Ir₂K₆O₉ (Cmcm, no. 63) by r²SCAN → mass loss as O₂ in the first decomposition step 2.1 %